Calculated properties

Co-Ir compound Co3Ir (I4/mmm, no. 139) | r²SCAN | energy above the ground-state hull 18 meV/atom | crystal binding energy relative to isolated atoms 5.31 eV/atom | D(E_F) 0.73 per eV per atom | unenhanced Sommerfeld coefficient γ 6.84 mJ/(mol K²) | crystal density 12.76 g/cm^3 | energy of formation including the spin-orbit interaction 0.018 eV/atom
eta-Zr3Zn3O | r²SCAN | energy above the ground-state hull 14 meV/atom | crystal binding energy relative to isolated atoms 4.55 eV/atom | D(E_F) 0.60 per eV per atom | unenhanced Sommerfeld coefficient γ 9.80 mJ/(mol K²) | crystal density 7.32 g/cm^3
NbRhGe (P-6m2) | r²SCAN | energy above the ground-state hull 77 meV/atom | crystal binding energy relative to isolated atoms 5.84 eV/atom | D(E_F) 0.28 per eV per atom | unenhanced Sommerfeld coefficient γ 1.95 mJ/(mol K²) | crystal density 9.73 g/cm^3
Pr4C2Cl5 (Immm, no. 71) | r²SCAN | energy above the ground-state hull 0.0 meV/atom | D(E_F) 0.18 per eV per atom | unenhanced Sommerfeld coefficient γ 4.7 mJ/(mol K²) | crystal density 4.74 g/cm^3
palladium gold bismuth antimonide (Pd3AuBi6Sb2) (R-3, no. 148) | r²SCAN+rVV10 | energy above the ground-state hull 26 meV/atom | crystal binding energy relative to isolated atoms 3.35 eV/atom | D(E_F) 0.39 per eV per atom | unenhanced Sommerfeld coefficient γ 11.0 mJ/(mol K²) | crystal density 10.99 g/cm^3 | energy of formation including the spin-orbit interaction -0.158 eV/atom
Hf3BN2 (Immm, no. 71) | r²SCAN | energy above the ground-state hull 10 meV/atom | crystal binding energy relative to isolated atoms 7.38 eV/atom | D(E_F) 0.21 per eV per atom | unenhanced Sommerfeld coefficient γ 2.94 mJ/(mol K²) | crystal density 12.88 g/cm^3 | energy of formation including the spin-orbit interaction -1.567 eV/atom
barium manganese sulfide (Ba2MnS4) (I4/mmm, no. 139) | r²SCAN+rVV10 | energy above the ground-state hull 57 meV/atom | crystal binding energy relative to isolated atoms 4.62 eV/atom | D(E_F) 0.63 per eV per atom | unenhanced Sommerfeld coefficient γ 10.43 mJ/(mol K²) | crystal density 4.42 g/cm^3
La2Mg16In (R3m) | r²SCAN | energy above the ground-state hull 9 meV/atom | crystal binding energy relative to isolated atoms 2.11 eV/atom | D(E_F) 0.29 per eV per atom | unenhanced Sommerfeld coefficient γ 13.1 mJ/(mol K²) | crystal density 2.78 g/cm^3
thallium gallium telluride (Tl2Ga2Te3) (C2/m, no. 12) | r²SCAN+rVV10 | energy above the ground-state hull 15 meV/atom | crystal binding energy relative to isolated atoms 2.98 eV/atom | D(E_F) 0.014 per eV per atom | unenhanced Sommerfeld coefficient γ 0.21 mJ/(mol K²) | crystal density 6.80 g/cm^3 | energy of formation including the spin-orbit interaction -0.333 eV/atom
Y2Cr4Si3C3 (C2/c, no. 15) | r²SCAN | energy above the ground-state hull 64 meV/atom | crystal binding energy relative to isolated atoms 5.27 eV/atom | D(E_F) 0.20 per eV per atom | unenhanced Sommerfeld coefficient γ 5.6 mJ/(mol K²) | crystal density 5.43 g/cm^3
Ti-Mo-Ru compound Ti3MoRu (Cmcm, no. 63) | r²SCAN | energy above the ground-state hull 48 meV/atom | crystal binding energy relative to isolated atoms 5.55 eV/atom | D(E_F) 0.82 per eV per atom | unenhanced Sommerfeld coefficient γ 9.70 mJ/(mol K²) | crystal density 7.26 g/cm^3
Cu-Au-Zn compound CuAu2Zn8 (C2/m, no. 12) | r²SCAN | energy above the ground-state hull 51 meV/atom | crystal binding energy relative to isolated atoms 2.16 eV/atom | D(E_F) 0.25 per eV per atom | unenhanced Sommerfeld coefficient γ 6.5 mJ/(mol K²) | crystal density 9.79 g/cm^3 | energy of formation including the spin-orbit interaction -0.120 eV/atom
AuAsTe (Cm) | r²SCAN+rVV10 | energy above the ground-state hull 63 meV/atom | crystal binding energy relative to isolated atoms 3.12 eV/atom | D(E_F) 0.32 per eV per atom | unenhanced Sommerfeld coefficient γ 2.25 mJ/(mol K²) | crystal density 9.05 g/cm^3 | energy of formation including the spin-orbit interaction 0.006 eV/atom
TcOI2 (Immm) | r²SCAN+rVV10 | energy above the ground-state hull 86 meV/atom | crystal binding energy relative to isolated atoms 3.79 eV/atom | D(E_F) 0.58 per eV per atom | unenhanced Sommerfeld coefficient γ 5.44 mJ/(mol K²) | crystal density 6.13 g/cm^3 | energy of formation including the spin-orbit interaction -0.686 eV/atom
Mg-Pd-Zn-Ga compound MgPdZnGa2 (P2_1/m, no. 11) | r²SCAN | energy above the ground-state hull 41 meV/atom | crystal binding energy relative to isolated atoms 2.94 eV/atom | D(E_F) 0.22 per eV per atom | unenhanced Sommerfeld coefficient γ 2.65 mJ/(mol K²) | crystal density 6.62 g/cm^3
V3Cu2N (P4132) | r²SCAN | energy above the ground-state hull 39 meV/atom | crystal binding energy relative to isolated atoms 4.94 eV/atom | D(E_F) 0.83 per eV per atom | unenhanced Sommerfeld coefficient γ 11.82 mJ/(mol K²) | crystal density 7.33 g/cm^3
Ba-Cu-Au compound Ba3Cu2Au4 (C2/m, no. 12) | r²SCAN | energy above the ground-state hull 28 meV/atom | crystal binding energy relative to isolated atoms 3.66 eV/atom | D(E_F) 0.34 per eV per atom | unenhanced Sommerfeld coefficient γ 7.29 mJ/(mol K²) | crystal density 9.02 g/cm^3 | energy of formation including the spin-orbit interaction -0.587 eV/atom
barium indium iridium oxide (Ba2InIrO6) (Fm-3m, no. 225) | r²SCAN | energy above the ground-state hull 0.0 meV/atom | crystal binding energy relative to isolated atoms 5.13 eV/atom | D(E_F) 0.41 per eV per atom | unenhanced Sommerfeld coefficient γ 9.8 mJ/(mol K²) | crystal density 8.09 g/cm^3 | energy of formation including the spin-orbit interaction -2.082 eV/atom
ordered CaRuGe0.5Si0.5 (P4mm, no. 99) | r²SCAN | energy above the ground-state hull 0.0 meV/atom | crystal binding energy relative to isolated atoms 4.88 eV/atom | D(E_F) 0.33 per eV per atom | unenhanced Sommerfeld coefficient γ 2.31 mJ/(mol K²) | crystal density 5.22 g/cm^3
Sc-Pd-Ga compound Sc2PdGa2 (P4/mbm, no. 127) | r²SCAN | energy above the ground-state hull 12 meV/atom | crystal binding energy relative to isolated atoms 4.36 eV/atom | D(E_F) 0.58 per eV per atom | unenhanced Sommerfeld coefficient γ 6.85 mJ/(mol K²) | crystal density 6.18 g/cm^3
lanthanum molybdenum nitride (La2Mo2N5) (P4/mmm, no. 123) | r²SCAN | energy above the ground-state hull 33 meV/atom | crystal binding energy relative to isolated atoms 5.94 eV/atom | D(E_F) 0.24 per eV per atom | unenhanced Sommerfeld coefficient γ 5.04 mJ/(mol K²) | crystal density 7.34 g/cm^3
Au-Al compound Au8Al (I4/mmm, no. 139) | r²SCAN | energy above the ground-state hull 28 meV/atom | crystal binding energy relative to isolated atoms 3.53 eV/atom | D(E_F) 0.29 per eV per atom | unenhanced Sommerfeld coefficient γ 6.12 mJ/(mol K²) | crystal density 17.18 g/cm^3 | energy of formation including the spin-orbit interaction -0.096 eV/atom
Hf-Zn-Sn compound Hf2Zn2Sn (Cmmm, no. 65) | r²SCAN | energy above the ground-state hull 55 meV/atom | crystal binding energy relative to isolated atoms 4.08 eV/atom | D(E_F) 0.45 per eV per atom | unenhanced Sommerfeld coefficient γ 5.30 mJ/(mol K²) | crystal density 10.98 g/cm^3 | energy of formation including the spin-orbit interaction -0.293 eV/atom
calcium silver germanide (Ca2AgGe3) (Fddd, no. 70) | r²SCAN | energy above the ground-state hull 2 meV/atom | crystal binding energy relative to isolated atoms 3.66 eV/atom | D(E_F) 0.19 per eV per atom | unenhanced Sommerfeld coefficient γ 2.70 mJ/(mol K²) | crystal density 4.95 g/cm^3